First-principles data

Task: estimate the r2SCAN result for Bi₁₄Mo₅O₃₆ in C2.
Answer: mean Bader charge (Bi) 2.00 e, mean Bader charge (Mo) 2.73 e and mean Bader charge (O) -1.16 e

Q: What does r2SCAN give for MgCrAu₆ in P4/mmm?
A: The mean Bader charge (Mg) is 1.65 e, the mean Bader charge (Cr) is 0.99 e and the mean Bader charge (Au) is -0.44 e.

Task: estimate the r2SCAN result for CaSc₂Ga₆ in P6/mmm.
Answer: mean Bader charge (Ca) 1.28 e, mean Bader charge (Sc) 1.45 e and mean Bader charge (Ga) -0.70 e

Task: estimate the r2SCAN result for ZnCr2Se4 in Fd-3m.
Answer: mean Bader charge (Zn) 0.85 e, mean Bader charge (Cr) 1.29 e and mean Bader charge (Se) -0.85 e

Q: What does r2SCAN give for ordered Na₁.₅Li₀.₅Se in P4̄m2?
A: The mean Bader charge (Na) is 0.82 e, the mean Bader charge (Li) is 0.90 e and the mean Bader charge (Se) is -1.68 e.

Task: estimate the r2SCAN result for LaZr₅ in P6̄m2.
Answer: mean Bader charge (La) 0.19 e and mean Bader charge (Zr) 0.00 e

Q: What does r2SCAN+U+rVV10 give for NaCdMnCl₅ in C2/c?
A: The mean Bader charge (Na) is 0.91 e, the mean Bader charge (Cd) is 1.24 e, the mean Bader charge (Mn) is 1.42 e and the mean Bader charge (Cl) is -0.71 e.

Task: estimate the r2SCAN result for Y5AlS4 in I4/m.
Answer: mean Bader charge (Y) 1.68 e, mean Bader charge (Al) -1.86 e and mean Bader charge (S) -1.63 e

Task: estimate the r2SCAN+U result for MgCo₄(P₂O₇)₄ in P1.
Answer: mean Bader charge (Mg) 1.79 e, mean Bader charge (Co) 1.88 e, mean Bader charge (P) 3.88 e and mean Bader charge (O) -1.44 e

Q: What does r2SCAN give for Mg₄CuGa in C2/c?
A: The mean Bader charge (Mg) is 1.39 e, the mean Bader charge (Cu) is -2.61 e and the mean Bader charge (Ga) is -2.95 e.

Q: What does r2SCAN give for Sc₆GeTe₂ in Pnma?
A: The mean Bader charge (Sc) is 0.96 e, the mean Bader charge (Ge) is -2.45 e and the mean Bader charge (Te) is -1.65 e.

Q: What does r2SCAN+rVV10 give for Rb₂NaBiBr₆ in P2₁/c?
A: The mean Bader charge (Rb) is 0.86 e, the mean Bader charge (Na) is 0.87 e, the mean Bader charge (Bi) is 1.54 e and the mean Bader charge (Br) is -0.69 e.

Q: What does r2SCAN give for Ca2BiTaO6 in P21/m?
A: The mean Bader charge (Ca) is 1.60 e, the mean Bader charge (Bi) is 1.92 e, the mean Bader charge (Ta) is 2.98 e and the mean Bader charge (O) is -1.35 e.

Q: What does r2SCAN give for MnFePd₃ in C2/m?
A: The mean Bader charge (Mn) is 0.84 e, the mean Bader charge (Fe) is 0.64 e and the mean Bader charge (Pd) is -0.49 e.

Task: estimate the r2SCAN+rVV10 result for C9H14Br2O2 in P-1.
Answer: mean Bader charge (C) 0.22 e, mean Bader charge (H) 0.04 e, mean Bader charge (O) -1.09 e and mean Bader charge (Br) -0.18 e

Q: What does r2SCAN give for LaMgH5 in Cmcm?
A: The mean Bader charge (La) is 1.86 e, the mean Bader charge (Mg) is 1.67 e and the mean Bader charge (H) is -0.71 e.